Crystal, Symmetry, Functional, Remark, Result
OsNaCsO4, I-4, AM05, -, unit cell volume 336.8 Å³; number of atoms in the cell 14; volume per atom 24.06 Å³
Ni2CeKAs2, P-3m1, DFT (PBE), -, unit cell volume 131.4 Å³; number of formula units Z 1
AlPtLa2, Amm2, rev-vdW-DF2, doubtful: it relaxed to a cell whose proportions differ from the given one's by over 8%, unit cell volume 216.0 Å³; number of formula units Z 2
In5P2Sb3, Imm2, DFT (PBEsol), -, unit cell volume (20 atoms) 608.6 Å³
Ho2PmK3S6, C2/m, r²SCAN+rVV10, -, unit cell volume (Z = 2) 618.0 Å³
Pb3PtRb, P63/mmc, r²SCAN+rVV10, -, unit cell volume 304.1 Å³; number of formula units Z 2
Zn4NiPtSc2, Amm2, PET-OMat-S (machine-learned potential), -, unit cell volume 264.2 Å³; number of formula units Z 2
InScN2, Pmmn, r2SCAN meta-GGA, -, unit cell volume 96.02 Å³; number of formula units Z 2
AlMgRbCl6, P-31c, r²SCAN+rVV10, -, unit cell volume (18 atoms) 493.2 Å³
Hf10Mo3Si, P63/mmc, r2SCAN meta-GGA, -, unit cell volume 570.4 Å³; number of formula units Z 2; volume per atom 20.37 Å³
LaScMoO6, P312, r2SCAN meta-GGA, -, unit cell volume (9 atoms) 124.4 Å³
In3AlP4, P-4m2, GFN1-xTB (tight binding), -, unit cell volume 200.6 Å³; number of formula units Z 1
Ni3W, Pm-3m, DFT (PBEsol), -, unit cell volume 46.64 Å³; number of formula units Z 1
Y4O, C2/c, r2SCAN meta-GGA, -, unit cell volume 580.3 Å³; number of atoms in the cell 20; volume per atom 29.02 Å³
InPd2, C2/m, r²SCAN+SOC, -, unit cell volume 197.8 Å³; number of formula units Z 4; volume per atom 16.49 Å³
ZrTi3Ge2, Fmm2, MACE-MPA-0 (machine-learned potential), -, unit cell volume (24 atoms) 410.0 Å³
Ti2Na2Sb2O, I4/mmm, DFT (PBE), -, unit cell volume (Z = 2) 289.7 Å³
AuLiI3, P-1, r²SCAN+rVV10, -, unit cell volume 333.9 Å³; number of formula units Z 2
Pd7PtIn4, P-1, HSEsol, -, unit cell volume 192.4 Å³; number of atoms in the cell 12
Li4SO3, P3m1, DFT (PBEsol), -, unit cell volume (8 atoms) 78.92 Å³
Ga2NiSb3, Pm, r²SCAN+rVV10, -, unit cell volume (72 atoms) 1760 Å³; volume per atom 24.45 Å³
ordered In0.625Ga0.375Te, C2, DFT (PBEsol), -, unit cell volume (32 atoms) 944.0 Å³
TaSbO5, I4mm, PW91, -, unit cell volume 268.8 Å³; number of atoms in the cell 14
As3AlN3Sb, Cm, HSE12s+SOC, -, unit cell volume (Z = 2) 261.1 Å³